Computed values

When Ba$_2$CrNbO$_6$ in Fm$\bar{3}$m, No. 225 is calculated with TASK (remark: not the ground state), the magnetic moment is 3.00 μB/formula unit. When FeIr$_4$Ga$_3$ in R3, No. 146 is calculated with r2SCAN, the magnetic moment per formula unit is 4.47 μB. When Ba$_3$Hg$_2$Cd$_6$Zn$_4$ in I4/mmm, No. 139 is calculated with PBEsol, the total moment μ$_{tot}$ is 0.00 μB per formula unit. When cubic BaFeO$_3$ in Pm$\bar{3}$m, No. 221 is calculated with HSEsol, the magnetic moment is 4.00 μB per formula unit. We ran r2SCAN on LaEuAl$_2$O$_6$ in Imm2, No. 44 and found that its magnetic moment is 6.0 μB per formula unit. We ran r2SCAN on CeSnN in P4/nmm, No. 129 and found that its total spin moment per formula unit is 0.00 μB. When V3CSe3 in P21/m is calculated with r2SCAN, the total moment μ$_{tot}$ is 0.00 μB per formula unit. We ran r2SCAN on double perovskite Sr$_2$CaIrO$_6$ (remark: not the ground state) and found that its total magnetic moment is 3.0 μB per formula unit.